{"compound": "PuSrLi2Br8", "space_group": "P-1, triclinic", "method": "r2SCAN+rVV10 shifted to the HSE06 gap", "theoretical onset above band gap [eV]": 0.17, "onset of direct absorption at 10 per μm [eV]": 4.40, "direct absorption at 589 nm [per μm]": 0.93, "efficiency of an ideal solar cell 0.5 μm thick by direct absorption [%]": 19.2}